Computed values

CaHfWO$_6$ [P$\bar{3}$1c, no. 163] was studied in DFT-HSE06, where its computed band-gap energy equals 4.99 eV.